Calculated properties

r²SCAN run on hafnium zirconium oxide (Hf2ZrO) in #9 finished: V/N = 17 Å^3/atom
BEEF-vdW run on La2O2Te (lanthanum oxytelluride) in #139 finished: ρ_calc = 6.35 g/cc
r²SCAN run on a-Fe0.71Ta0.2C0.09 (remark: a learned potential made the glass; this method failed its lab check) finished: lattice thermal conductivity κL at room temperature = 0.63 W/(m·K)
r²SCAN run on Zr-Au-Ga compound Zr2Au3Ga in #69 finished: intraband plasma frequency = 4.98 eV, root-mean-square Fermi velocity = 5.98 ×10⁵ m/s, ρλ = 12.3 ×10⁻¹⁶ Ω m², minimum plasma frequency = 3.06 eV, highest plasma frequency ωp in any direction = 7.43 eV, best-axis ρλ = 5.71 ×10⁻¹⁶ Ω m²
r²SCAN run on Rb2EuGaSi4O12 in #15 finished: Eu magnetic moment = 5.93 μ_B
HSE06 run on francium potassium fluoride (Fr4KF5) in #87 finished: calculated Eg = 6.4 eV
r²SCAN run on InGaSnO5 in P2/m, (10-2) surface finished: surface ionisation energy = 7.4 eV
r²SCAN+rVV10 run on R-3m LaCuO2(01-12) on F-43m LiAlSi(100) finished: work of separation (WoS) = 1.69 J/m2, shortest nearest-neighbor distance across the interface = 1.66 angstrom, interface dipole (ID) = -2.26 eV
r²SCAN+rVV10 run on non-crystalline Y0.64Hf0.36O1.68 (remark: a learned potential made the glass) finished: harmonic lattice specific heat CV at 100 K = 0.154 J/g·K, harmonic lattice specific heat CV at 150 K = 0.231 J/g·K, harmonic lattice specific heat CV at 200 K = 0.288 J/g·K, harmonic lattice specific heat CV at 250 K = 0.328 J/g·K, harmonic lattice specific heat CV at room temperature = 0.357 J/g·K, harmonic lattice specific heat CV at 400 K = 0.392 J/g·K
r²SCAN+rVV10 run on Pd7Cu4Ga in P-3m1, (10-10) surface, 7.3 Å film (remark: doubtful) finished: electronic DOS in a window of about ±0.2 eV centered on the Fermi energy = 0.485 states/eV per atom
r²SCAN with HSE06 band edges run on ScWN3 in R3c, Zr on Sc's site, in equilibrium with the phases into which the crystal would decompose (remark: further charges may be stable) finished: formation energy ΔEf with the Fermi level at the center of the bandgap = -0.73 eV
r²SCAN run on Mo3Os on GaN(10-10) finished: interfacial energy = 2.10 J/m2